Calculated properties

Q: What does r2SCAN+rVV10 with HSE06 band edges give for Mg(La) in Bi4Cu3La3 (I-43d) (Δμ at the growth limit of lowest defect ΔH_f)?
A: The formation energy with the Fermi level at midgap is 1.01 eV.